Simulation summary

Calculations on ilmenite-type cadmium metagermanate with r²SCAN yield an electron DOS mass of 0.23 m0, an effective electron mass mn* in the direction of lowest mass of 0.22 m0, a largest principal value of the conduction-band effective mass tensor of 0.24 m0, a vertical energy gap from the conduction band edge to the next band up of 4.30 eV, a DOS effective mass md* for holes of 11.23 m0 and a smallest principal effective mass of holes of 2.32 m0. With r²SCAN+rVV10, we obtain for silver iron gallium sulfide (Ag2FeGaS4) [I-4] an electron DOS mass of 4.73 m0, an effective electron mass mn* in the direction of lowest mass of 3.09 m0, a largest principal value of the conduction-band effective mass tensor of 38.8 m0, a vertical energy gap from the conduction band edge to the next band up of 0.02 eV, a DOS effective mass md* for holes of 8.27 m0 and a smallest principal effective mass of holes of 3.53 m0. Calculations on HfSn2O4 [P21/c] with r²SCAN yield an electron DOS mass of 0.92 m0, an effective electron mass mn* in the direction of lowest mass of 0.28 m0, a largest principal value of the conduction-band effective mass tensor of 1.98 m0, a vertical energy gap from the conduction band edge to the next band up of 1.34 eV, a DOS effective mass md* for holes of 1.30 m0 and a smallest principal effective mass of holes of 0.48 m0. With r²SCAN+rVV10, we obtain for cubic ThTaN3 an electron DOS mass of 0.98 m0, an effective electron mass mn* in the direction of lowest mass of 0.22 m0, a largest principal value of the conduction-band effective mass tensor of 0.22 m0, a vertical energy gap from the conduction band edge to the next band up of 0.00 eV, a DOS effective mass md* for holes of 0.54 m0 and a smallest principal effective mass of holes of 0.30 m0. With r²SCAN+D4, we obtain for BC6N [P222_1] an electron DOS mass of 0.89 m0, a smallest splitting between the lowest and next conduction bands near the conduction band minimum of 0.00 eV, an effective electron mass mn* in the direction of lowest mass of 0.40 m0, a largest principal value of the conduction-band effective mass tensor of 1.34 m0, a vertical energy gap from the conduction band edge to the next band up of 0.05 eV and a DOS effective mass md* for holes of 0.62 m0. With r²SCAN+rVV10, we obtain for paraelectric lithium tantalate an electron DOS mass of 2.734 m0, an effective electron mass mn* in the direction of lowest mass of 0.52 m0, a largest principal value of the conduction-band effective mass tensor of 0.81 m0, a vertical energy gap from the conduction band edge to the next band up of 0.98 eV, a DOS effective mass md* for holes of 7.891 m0 and a smallest principal effective mass of holes of 1.88 m0. Calculations on AlGeTe3 [P-31m] with r²SCAN+D4 yield an electron DOS mass of 0.80 m0, a smallest splitting between the lowest and next conduction bands near the conduction band minimum of 0.01 eV, an effective electron mass mn* in the direction of lowest mass of 0.29 m0, a largest principal value of the conduction-band effective mass tensor of 0.83 m0, a vertical energy gap from the conduction band edge to the next band up of 0.41 eV and a DOS effective mass md* for holes of 4.35 m0. With r²SCAN, we obtain for ScOI [P4/nmm] an electron DOS mass of 5.87 m0, an effective electron mass mn* in the direction of lowest mass of 2.05 m0, a largest principal value of the conduction-band effective mass tensor of 2.62 m0, a vertical energy gap from the conduction band edge to the next band up of 0.09 eV, a DOS effective mass md* for holes of 3.60 m0 and a smallest principal effective mass of holes of 0.40 m0. With r²SCAN+D4, we obtain for Zn2Ge2AsP3 [Fmm2] an electron DOS mass of 0.19 m0, a smallest splitting between the lowest and next conduction bands near the conduction band minimum of 1.16 eV, an effective electron mass mn* in the direction of lowest mass of 0.13 m0, a largest principal value of the conduction-band effective mass tensor of 0.20 m0, a vertical energy gap from the conduction band edge to the next band up of 1.28 eV and a DOS effective mass md* for holes of 0.51 m0. Calculations on Bi2GeO5 [Cmc2_1] with r²SCAN yield an electron DOS mass of 0.62 m0, an effective electron mass mn* in the direction of lowest mass of 0.41 m0, a largest principal value of the conduction-band effective mass tensor of 1.55 m0, a vertical energy gap from the conduction band edge to the next band up of 1.19 eV, a DOS effective mass md* for holes of 2.79 m0 and a smallest principal effective mass of holes of 0.89 m0. Calculations on LuHS [P6_3/mmc] with r²SCAN+D4 yield an electron DOS mass of 0.75 m0, a smallest splitting between the lowest and next conduction bands near the conduction band minimum of 0.00 eV, an effective electron mass mn* in the direction of lowest mass of 0.43 m0, a largest principal value of the conduction-band effective mass tensor of 0.52 m0, a vertical energy gap from the conduction band edge to the next band up of 0.00 eV and a DOS effective mass md* for holes of 0.36 m0. Calculations on NaSbO3 [R-3c] with r²SCAN yield an electron DOS mass of 0.47 m0, an effective electron mass mn* in the direction of lowest mass of 0.38 m0, a largest principal value of the conduction-band effective mass tensor of 0.54 m0, a vertical energy gap from the conduction band edge to the next band up of 5.00 eV, a DOS effective mass md* for holes of 5.59 m0 and a smallest principal effective mass of holes of 1.71 m0.